First-principles data

Within r2SCAN+rVV10, orthorhombic Sn$_{2}$Bi (Fmmm, No. 69) is found to have a density of electronic states at ε$_{F}$ of 0.48 per eV per atom.